Computed values

When tetragonal Pb2TiTaO6 (P4/mmm, #123) is calculated with r2SCAN meta-GGA, the volume of the unit cell is 128.7 Å³ and the number of atoms in the cell is 10.
When tetragonal YBi2Cu2O4Se2 (I4/mmm, #139) is calculated with r2SCAN+rVV10, the volume of the unit cell is 364.3 Å³, the number of formula units Z is 2 and the volume per atom is 16.56 Å³.